Computed values

As1 Mo1 O2 Sr1 (No. 123) by HSE06 → density of states N(E) averaged over approximately E_F ± 0.2 eV 0.221 states/eV per atom
Al1 In2 N1 Sb2 (No. 156), at 4 gigapascals by HSE06 → density of states N(E) averaged over approximately E_F ± 0.2 eV 0.106 states/eV per atom
ZrPdAl (P63/mmc) by rev-vdW-DF2 → density of states N(E) averaged over approximately E_F ± 0.2 eV 0.486 states/eV per atom
Sr2Cu3Sn (R-3m) by r2SCAN+D3(BJ)-ATM+SOC → density of states N(E) averaged over approximately E_F ± 0.2 eV 0.459 states/eV per atom
ordered Mg2LaAl0.5In0.5O (No. 139) by HISS → density of states N(E) averaged over approximately E_F ± 0.2 eV 0.156 states/eV per atom
Au2 Pd3 Sr1 (No. 191) by HSE06 → density of states N(E) averaged over approximately E_F ± 0.2 eV 0.307 states/eV per atom
(110)-oriented ordered Zr0.6Ti0.4N surface (No. 139), 8.9 Å thin film by HSE06 → density of states N(E) averaged over approximately E_F ± 0.2 eV 0.301 states/eV per atom
Ta (No. 229) by LDA → density of states N(E) averaged over approximately E_F ± 0.2 eV 1.384 states/eV per atom, mean carrier speed at the Fermi energy 5.886 10⁵ m/s, Drude ħω_p (rms average over x, y and z) 8.932 eV, ρ_0λ averaged over transport directions 4.186 10⁻¹⁶ Ω m²; vs experiment: plasma energy = 6.2 eV
In1 Mg2 N1 (No. 166) by PBEsol → density of states N(E) averaged over approximately E_F ± 0.2 eV 0.282 states/eV per atom, mean carrier speed at the Fermi energy 5.549 10⁵ m/s, Drude ħω_p (rms average over x, y and z) 5.031 eV, intraband plasma frequency ω_p (E ∥ ab) 5.963 eV, ρ_0λ averaged over transport directions 17.96 10⁻¹⁶ Ω m², basal-plane ρλ 13.70 10⁻¹⁶ Ω m²
Ag5 Au3 (No. 123), keeping the Ag5Cu3 lattice by PBEsol → density of states N(E) averaged over approximately E_F ± 0.2 eV 0.259 states/eV per atom
Ge1 Sb2 Zr6 (No. 189) by r2SCAN → density of states N(E) averaged over approximately E_F ± 0.2 eV 0.366 states/eV per atom
In2GaAsP2 (Cm) by PBEsol+D3(BJ) → density of states N(E) averaged over approximately E_F ± 0.2 eV 0.247 states/eV per atom
Ir1 Si2 Ti2 (No. 127) by LDA → density of states N(E) averaged over approximately E_F ± 0.2 eV 0.523 states/eV per atom
Al1 In2 La1 (No. 123) by PBEsol → density of states N(E) averaged over approximately E_F ± 0.2 eV 0.513 states/eV per atom, VRH shear modulus G 37.48 GPa, polycrystalline Young's modulus (Hill) 93.42 GPa, elastic tensor component C11 105.6 GPa, elastic tensor component C12 36.48 GPa, elastic tensor component C13 39.89 GPa
Fe3Co2 (P4/mmm), (110) surface, 7.9 Å film by HSE06 → density of states N(E) averaged over approximately E_F ± 0.2 eV 0.228 states/eV per atom, spin polarization near E_F 15.18 %, max. atomic spin moment m_s 3.355 Bohr magnetons
(110)-oriented Ir3 Pt1 surface (No. 123), 7.7 Å thin film by r2SCAN+SOC → density of states N(E) averaged over approximately E_F ± 0.2 eV 1.276 states/eV per atom